{"compound": "HoPd2Si2", "space_group": "I4/mmm, tetragonal", "method": "r2SCAN meta-GGA", "elastic constant (C11) [GPa]": 213, "elastic constant (C12) [GPa]": 78.5, "elastic constant (C13) [GPa]": 125, "elastic constant (C33) [GPa]": 234, "elastic constant (C44) [GPa]": 70.1, "elastic constant (C66) [GPa]": 47.2}
{"compound": "C4H12N2O13Sr2", "space_group": "P-1, triclinic", "method": "r2SCAN+rVV10", "elastic constant (C24) [GPa]": 1.3, "elastic constant (C25) [GPa]": 3.0, "elastic constant (C26) [GPa]": 4.1, "elastic constant (C34) [GPa]": -6.3, "elastic constant (C35) [GPa]": 16.2, "elastic constant (C36) [GPa]": 0.9}
{"compound": "CaRu2Ga2C", "space_group": "P4/mmm, tetragonal", "method": "r2SCAN meta-GGA", "elastic constant (C11) [GPa]": 355, "elastic constant (C12) [GPa]": 113, "elastic constant (C13) [GPa]": 66.7, "elastic constant (C33) [GPa]": 212, "elastic constant (C44) [GPa]": 69.6, "elastic constant (C66) [GPa]": 127}
{"compound": "Sr3CuRhO6", "space_group": "C2/c, monoclinic", "method": "r2SCAN meta-GGA", "elastic constant (C44) [GPa]": 56.2, "elastic constant (C55) [GPa]": 75.2, "elastic constant (C66) [GPa]": 49.5, "elastic constant (C15) [GPa]": 8.0, "elastic constant (C25) [GPa]": -5.0, "elastic constant (C35) [GPa]": -7.3}
{"compound": "LaPO", "space_group": "Cmcm, orthorhombic", "method": "r2SCAN meta-GGA", "elastic constant (C11) [GPa]": 157, "elastic constant (C12) [GPa]": 60.0, "elastic constant (C13) [GPa]": 55.8, "elastic constant (C22) [GPa]": 111, "elastic constant (C23) [GPa]": 41.2, "elastic constant (C33) [GPa]": 150}
{"compound": "SrAg2GeF8", "space_group": "P2/m, monoclinic", "method": "r2SCAN meta-GGA", "elastic constant (C44) [GPa]": 12.0, "elastic constant (C55) [GPa]": 11.4, "elastic constant (C66) [GPa]": 15.6, "elastic constant (C15) [GPa]": -8.3, "elastic constant (C25) [GPa]": -3.3, "elastic constant (C35) [GPa]": -11.8}
{"compound": "Sr7Mn4O12", "space_group": "P2_1/c, monoclinic", "method": "r2SCAN+U", "elastic constant (C46) [GPa]": 2.9}
{"compound": "Mn3CoRu2As3", "space_group": "Amm2, orthorhombic", "method": "r2SCAN meta-GGA", "elastic constant (C11) [GPa]": 219, "elastic constant (C12) [GPa]": 114, "elastic constant (C13) [GPa]": 122, "elastic constant (C22) [GPa]": 272, "elastic constant (C23) [GPa]": 94.9, "elastic constant (C33) [GPa]": 220}